Computed values

r2SCAN gives H at the O position (HO) in amorphous InGaZnO4 (mean over sites, Fermi level at the valence band's top, against H2 molecules and O2 molecules) (remark: the same calculation in HSE06 failed its lab check; a learned potential made the glass; only 1 of 6 sites gave a value) a ΔE_f (charge state -1) of 6.61 eV.